Computed values

monoclinic ThTe₂I₂ (001) (space group C2/m), outermost layer Te, subsurface 2 I, from the bulk band edges
functional: hybrid DFT (HSE06)
surface electron affinity χ: 4.38 eV